revPBE+D3 predicts that forsterite (Mg2SiO4) has a unit cell volume of 290.4 Å³, a number of formula units Z of 4 and a volume per atom of 10.37 Å³.
r2SCAN+rVV10 predicts that Bi6HfTe2 in P-3m1 has a volume of the unit cell of 313.4 Å³ and a number of atoms in the cell of 9.
r2SCAN+U+rVV10 predicts that VBi2O4 in P1 has a cell volume V (Z = 10) of 1140 Å³ and a volume per atom of 16.29 Å³.
Stillinger-Weber (force field) predicts that CdZn2HgSSe3 in Cm has a unit-cell volume of 391.9 Å³ and a number of atoms in the cell of 16.
PBEsol gives Zn6Pt3Sr2 in P-62m a cell volume (Z = 1) of 210.8 Å³.
PBEsol predicts that InAg3 in P-6m2 has a conventional cell volume of 72.61 Å³ and a number of formula units Z of 1.
MEAM (force field) gives CoFe2Mn in P3m1 a unit-cell volume (Z = 1) of 46.69 Å³ and a volume per atom of 11.67 Å³.
r2SCAN predicts that Ga2InAs3 in C2/m has a unit-cell volume (24 atoms) of 598.6 Å³ and a volume per atom of 24.94 Å³.
r2SCAN gives Sr2ZrTiB4O12 in R-3 a unit cell volume (hexagonal axes, 60 atoms) of 706.2 Å³.
SevenNet-0 (machine-learned potential) gives WMo2N3 in C2/m a cell volume of 246.4 Å³, a number of formula units Z of 4 and a volume per atom of 10.27 Å³.
r2SCAN predicts that IrRuMnTi in F-43m has a cell volume (16 atoms) of 227.8 Å³ and a volume per atom of 14.24 Å³.
r2SCAN+U gives Mo2NiO6 in C2/m a unit-cell volume of 216.2 Å³ and a number of formula units Z of 2.
r2SCAN gives Pa3As4 in I-43d a volume of the unit cell of 636.2 Å³, a number of formula units Z of 4 and a volume per atom of 22.72 Å³.
r2SCAN+U gives Mn7F18 in P-1 a volume of the conventional unit cell (25 atoms) of 376.8 Å³ and a volume per atom of 15.07 Å³.
r2SCAN gives Nb3NiSi3 in C2/m a unit cell volume of 406.8 Å³ and a number of formula units Z of 4.
r2SCAN predicts that BaGe2P2 in P42mc has a unit cell volume (Z = 4) of 501.0 Å³ and a volume per atom of 25.05 Å³.
r2SCAN predicts that PtCoCa8 in Fm-3m has a unit cell volume of 1398 Å³ and a number of atoms in the cell of 40.
r2SCAN gives AlGa2Fe6 in C2/m a volume of the conventional unit cell (18 atoms) of 225.4 Å³.
r2SCAN gives AlIn in Cmcm a cell volume V of 169.7 Å³ and a number of formula units Z of 4.
PET-OMat-S (machine-learned potential) gives Rh4YSm3 in Im-3m a volume of the conventional unit cell (Z = 2) of 338.4 Å³ and a volume per atom of 21.15 Å³.
r2SCAN gives TlAgB2F8 in R-3 a unit cell volume (hexagonal axes, Z = 3) of 519.5 Å³ and a volume per atom of 14.43 Å³.
PBEsol predicts that WNbGeSi3 in Amm2 has a cell volume V (Z = 2) of 171.3 Å³.
r2SCAN+U gives MoO2 in Pnma a unit cell volume (12 atoms) of 156.0 Å³.
r2SCAN predicts that TaNbMoSi6 in P3112 has a volume of the conventional unit cell (27 atoms) of 380.2 Å³.
r2SCAN gives Sn4AlLi3La2 in P-4m2 a cell volume V of 234.0 Å³ and a number of atoms in the cell of 10.
PBEsol predicts that L10 PtCo in P4/mmm has a volume of the conventional unit cell of 25.84 Å³, a number of formula units Z of 1 and a volume per atom of 12.92 Å³.
MACE-MPA-0 (machine-learned potential) gives Au5ScSi in P4/mmm a unit cell volume of 128.2 Å³ and a number of atoms in the cell of 7.
rev-vdW-DF2 gives brucite MgH2O2 in P-3m1 a unit cell volume (Z = 1) of 40.89 Å³.
PBEsol predicts that wurtzite BeS in P63mc has a volume of the unit cell (4 atoms) of 56.78 Å³.
r2SCAN predicts that Pd2CoZr6 in I4/mcm has a cell volume (36 atoms) of 703.8 Å³.
HSE06 predicts that ScSe2 in C2/m has a cell volume of 293.9 Å³ and a number of atoms in the cell of 12.
HSE06 predicts that RhIr3Nb4 in Pmmm has a conventional cell volume of 124.6 Å³ and a number of formula units Z of 1.